formula & symmetry & case & theory & remark & calculated energy gap [eV] & measured \\
\hline
AgZnPSe$_4$ & I$\bar{4}$ & - & DD-r2SCANH with spin-orbit coupling & - & 2.7 & - \\
Cs$_2$TlCa$_2$Cl$_7$ & I4/mmm & - & HSE06 hybrid DFT & - & 5.8 & - \\
K$_2$CrF$_8$ & C2/m & - & r2SCAN meta-GGA & - & 0.7 & - \\
half-Heusler ZrIrAs & F-43m & - & HSE06 hybrid DFT & - & 1.1 & - \\
SrEu$_2$(PO$_4$)$_2$ & R$\bar{3}$m & - & HSE06 hybrid DFT & - & 3.7 & - \\
CsRbAuBr & F$\bar{4}$3m & at the lattice parameters of CsRbAuI & r2SCAN meta-GGA & - & 3.5 & - \\
Cr$_4$Mg$_2$CAs & P$\bar{3}$m1 & - & HSE06 hybrid DFT & - & 0.0 & - \\
Hf$_2$CoB$_2$ & Cmmm & - & r2SCAN meta-GGA & - & 0.0 & - \\
CuAuF5 & C2/c & - & HSE06 hybrid DFT & - & 3.9 & - \\
Cr5Rh & P4/mmm & - & r2SCAN meta-GGA & doubtful & 0.0 & - \\
Sc$_5$Co$_4$Cu & P4/mmm & (110) facet, t$_{film}$ = 4.3 Å & r2SCAN meta-GGA & - & 0.0 & - \\
La$_4$Se$_3$SCl$_4$ & Pm & ε$_{biax}$ = +2.4% in the (001) plane & HSE06 hybrid DFT & - & 2.2 & - \\
CsNaMg$_2$As$_2$ & P4mm & - & M05-2X & - & 3.3 & - \\
Pt$_2$HfSi & Cmcm & - & HSE06 hybrid DFT & - & 0.0 & - \\
Al$_5$Sb$_3$Se$_3$ & Pmm2 & - & DFT (PBEsol) & - & 0.7 & - \\
CaIn2S4 & Imma & - & HSE06 hybrid DFT & - & 1.4 & CaIn2S4 (Fd-3m): optical gap 2.03 eV (powder, direct, hydrothermal microspheres, UV-Vis DRS Tauc plot) \\
U$_2$H$_2$I$_3$Br & P3m1 & - & r2SCAN+rVV10 & - & 0.8 & - \\
BaCeW$_2$N$_6$ & Amm2 & - & HSE06 hybrid DFT & - & 0.7 & - \\
Mn$_3$GaVSe$_8$ & R3m & ε$_{biax}$ = +1% in the (0001) plane & HSE06 hybrid DFT & doubtful & 0.0 & - \\
NiMnI4 & R-3m & - & HSE06 hybrid DFT & - & 2.2 & - \\
PbO2 & I41/amd & - & HSE06 hybrid DFT & - & 0.7 & PbO2 (β, P42/mnm): optical gap 1.7 eV \\
VCuAl2 & P4/mmm & - & HISS & - & 0.0 & - \\
BaNd$_2$Mo$_4$O$_{16}$ & C2/c & - & HSE06 hybrid DFT & 4f levels left out & 4.8 & - \\
IrPt$_8$ & I4/mmm & (110) facet, t$_{film}$ = 5.9 Å & HISS & - & 0.0 & - \\